According to PBEsol+DMFT, AsGeRu$_2$Y (I4mm, no. 107) has a largest local d moment surviving at long times in the paramagnet of 0.019 μ_B, a largest unscreened (instantaneous) d-shell local moment of 1.454 μ_B and a quasiparticle mass renormalization of 1.082.
According to PBEsol+DMFT, CoNi$_2$Pt$_2$Ru$_3$ (Pmmm, no. 47) has a largest local d moment surviving at long times in the paramagnet of 0.702 μ_B, a largest unscreened (instantaneous) d-shell local moment of 1.607 μ_B and a quasiparticle mass renormalization of 1.584.
According to PBEsol+DMFT, indium on the magnesium site in Ca$_2$MgNi$_4$Sb$_3$ (P$\bar{4}$m2, no. 115) (1 in every 4 substituted) has a largest local d moment surviving at long times in the paramagnet of 0.099 μ_B and a largest unscreened (instantaneous) d-shell local moment of 0.942 μ_B.
According to PBEsol+DMFT, Cr$_2$Se$_3$ (P$\bar{3}$1c, no. 163) has a largest local d moment surviving at long times in the paramagnet of 3.128 μ_B and a largest unscreened (instantaneous) d-shell local moment of 3.380 μ_B.
At the PBEsol+DMFT level, Y2TiIrSi2 (P-4m2) shows a largest local d moment surviving at long times in the paramagnet of 0.174 μ_B, a largest unscreened (instantaneous) d-shell local moment of 1.591 μ_B and a quasiparticle mass renormalization of 1.048.
According to PBEsol+DMFT, Al$_2$NiRu$_4$Ti (R$\bar{3}$m, no. 166) has a largest local d moment surviving at long times in the paramagnet of 0.132 μ_B, a largest unscreened (instantaneous) d-shell local moment of 1.518 μ_B and a quasiparticle mass renormalization of 1.269.
According to PBEsol+DMFT, C$_4$MoSi$_3$ (P3m1, no. 156) has a largest local d moment surviving at long times in the paramagnet of 0.150 μ_B, a largest unscreened (instantaneous) d-shell local moment of 1.743 μ_B and a quasiparticle mass renormalization of 1.128.
According to PBEsol+DMFT, the neutral aluminum vacancy (site 2 of 3) in Al$_6$Co$_2$Ni$_3$Ru (I4mm, no. 107) (cell size N$_{atoms}$ = 24) has a largest local d moment surviving at long times in the paramagnet of 0.303 μ_B and a largest unscreened (instantaneous) d-shell local moment of 1.376 μ_B.